formula, symmetry, theory, remark, result
Be2ZnSe3, "Cc, no. 9", r²SCAN, signs depend on the cell's orientation, r33 (electronic contribution) -1.08 pm/V; r21 (electronic contribution) -0.77 pm/V; r62 (electronic contribution) -0.77 pm/V; r11 (electronic contribution) 0.80 pm/V; r51 (electronic contribution) 0.55 pm/V; r23 (electronic contribution) 0.54 pm/V
AlInAg2Te4, "I-4, no. 82", r2SCAN and r2SCAN+rVV10, signs depend on the cell's orientation, r41 (electronic contribution) 5.13 pm/V; r63 (electronic contribution) 5.14 pm/V; r13 (electronic contribution) 1.35 pm/V; r51 (electronic contribution) 1.35 pm/V
YNbRh2Sb2, Pmn21, r²SCAN, signs depend on the cell's orientation, r23 (electronic contribution) 0.13 pm/V; r42 (electronic contribution) 0.13 pm/V; r33 (electronic contribution) 0.70 pm/V; r13 (electronic contribution) -0.39 pm/V; r51 (electronic contribution) -0.38 pm/V
GaPSe3S, "P1, no. 1", r2SCAN and r2SCAN+rVV10, signs depend on the cell's orientation, r52 (electronic contribution) -3.69 pm/V; r41 (electronic contribution) -3.72 pm/V; r63 (electronic contribution) -3.88 pm/V; r51 (electronic contribution) 2.03 pm/V; r13 (electronic contribution) 2.09 pm/V; r23 (electronic contribution) -1.94 pm/V
BeCd3S4, "I-42m, no. 121", r²SCAN, signs depend on the cell's orientation, r41 (electronic contribution) 1.60 pm/V; r63 (electronic contribution) 1.57 pm/V
HfAuAl, F-43m, r²SCAN, signs depend on the cell's orientation, r41 (electronic contribution) 2.64 pm/V
ordered Hf0.875Zr0.125O2, "I-4m2, no. 119", r²SCAN, signs depend on the cell's orientation, r51 (electronic contribution) 0.04 pm/V; r13 (electronic contribution) 0.04 pm/V
ordered Mg0.5Zn0.5O, "Pmc2_1, no. 26", r²SCAN, signs depend on the cell's orientation, r33 (electronic contribution) -1.99 pm/V; r23 (electronic contribution) 0.60 pm/V; r13 (electronic contribution) 0.59 pm/V; r42 (electronic contribution) 0.58 pm/V; r51 (electronic contribution) 0.59 pm/V
TeSe2, "C2, no. 5", r2SCAN and r2SCAN+rVV10, signs depend on the cell's orientation, r22 (electronic contribution) -8.86 pm/V; r61 (electronic contribution) 6.79 pm/V; r12 (electronic contribution) 6.22 pm/V; r63 (electronic contribution) 1.79 pm/V; r32 (electronic contribution) -0.50 pm/V; r43 (electronic contribution) -0.70 pm/V
BaAg2SiSe4, I-42m, r2SCAN and r2SCAN+rVV10, signs depend on the cell's orientation, r41 (electronic contribution) 0.97 pm/V; r63 (electronic contribution) 0.80 pm/V
Zn4P6N12S, I-43m, r²SCAN, signs depend on the cell's orientation, r41 (electronic contribution) -0.68 pm/V
In2ScBiO6, "R3, no. 146", r²SCAN, signs depend on the cell's orientation, r13 (electronic contribution) -0.14 pm/V; r33 (electronic contribution) 0.15 pm/V; r22 (electronic contribution) 0.05 pm/V; r11 (electronic contribution) 0.12 pm/V; r51 (electronic contribution) -0.14 pm/V; r41 (electronic contribution) 0.00 pm/V
LaSeF, "P-6m2, no. 187", r²SCAN, signs depend on the cell's orientation, r22 (electronic contribution) -3.73 pm/V
TaCu3Te3Se, "R3m, no. 160", r2SCAN and r2SCAN+rVV10, signs depend on the cell's orientation, r22 (electronic contribution) -1.63 pm/V; r33 (electronic contribution) 0.89 pm/V; r51 (electronic contribution) -0.39 pm/V; r13 (electronic contribution) -0.37 pm/V
Ga4BaSe7, "Pc, no. 7", r2SCAN and r2SCAN+rVV10, signs depend on the cell's orientation, r33 (electronic contribution) -2.62 pm/V; r23 (electronic contribution) 1.39 pm/V; r51 (electronic contribution) 1.46 pm/V; r13 (electronic contribution) 1.39 pm/V; r42 (electronic contribution) 1.37 pm/V; r53 (electronic contribution) -0.77 pm/V
InLaO3, "P6_3cm, no. 185", r²SCAN, signs depend on the cell's orientation, r33 (electronic contribution) -0.11 pm/V; r13 (electronic contribution) 0.11 pm/V; r51 (electronic contribution) 0.11 pm/V
Ba2NO6H3, "P-62m, no. 189", r²SCAN, signs depend on the cell's orientation, r11 (electronic contribution) -0.08 pm/V
NaSb3F10, "P6_3, no. 173", r²SCAN, signs depend on the cell's orientation, r33 (electronic contribution) -0.29 pm/V; r51 (electronic contribution) 0.13 pm/V; r41 (electronic contribution) 0.00 pm/V; r13 (electronic contribution) 0.11 pm/V
GaInTe3, "Cc, no. 9", r2SCAN and r2SCAN+rVV10, signs depend on the cell's orientation, r33 (electronic contribution) -10.7 pm/V; r21 (electronic contribution) -5.81 pm/V; r62 (electronic contribution) -5.65 pm/V; r23 (electronic contribution) 3.94 pm/V; r42 (electronic contribution) 3.66 pm/V; r51 (electronic contribution) 2.70 pm/V
VZn2N3, "Cmc2_1, no. 36", r²SCAN, signs depend on the cell's orientation, r33 (electronic contribution) -3.92 pm/V; r42 (electronic contribution) 1.39 pm/V; r23 (electronic contribution) 1.44 pm/V; r51 (electronic contribution) 1.56 pm/V; r13 (electronic contribution) 1.47 pm/V
In6Ca2BaO12, "P-6, no. 174", r²SCAN, signs depend on the cell's orientation, r22 (electronic contribution) 0.16 pm/V; r11 (electronic contribution) -0.04 pm/V
BeZnS2, "Pmn2_1, no. 31", r²SCAN, signs depend on the cell's orientation, r42 (electronic contribution) -0.87 pm/V; r23 (electronic contribution) -0.85 pm/V; r51 (electronic contribution) 0.78 pm/V; r13 (electronic contribution) 0.79 pm/V; r33 (electronic contribution) 0.01 pm/V
La3Y13O24, P1, r²SCAN, signs depend on the cell's orientation, r32 (electronic contribution) 0.02 pm/V; r13 (electronic contribution) -0.01 pm/V; r21 (electronic contribution) 0.06 pm/V; r62 (electronic contribution) 0.06 pm/V; r31 (electronic contribution) 0.01 pm/V; r11 (electronic contribution) -0.09 pm/V
TiNbP3O12, "R3c, no. 161", r²SCAN, signs depend on the cell's orientation, r51 (electronic contribution) 0.01 pm/V; r13 (electronic contribution) 0.01 pm/V; r22 (electronic contribution) -0.03 pm/V; r33 (electronic contribution) 0.26 pm/V